Simulation summary

With r²SCAN+D3(BJ)-ATM, we obtain for Ag2Sn intermetallic (space group Fm-3m) a volume of 22.3 Å³ per atom.